Computed values

Crystal & Space group & System & Method & Result \\
\hline
La3RhSn2 & Pnma & - & HSE06 & theoretical band gap with spin-orbit coupling 0.00 eV \\
InSrP & P4/nmm, no. 129 & - & HSE06 & theoretical band gap with spin-orbit coupling 0.00 eV \\
Sr$_{3}$Si$_{0.875}$Ge$_{0.125}$O & Pnma, no. 62 & configurationally random alloy & HSE06 & theoretical band gap with spin-orbit coupling 0.67 eV; theoretical gap bowing 0.10 eV; bowing with spin-orbit coupling 0.21 eV \\
In$_{3}$PtSc$_{4}$ & P4/mmm, no. 123 & - & r2SCAN & theoretical band gap with spin-orbit coupling 0.00 eV \\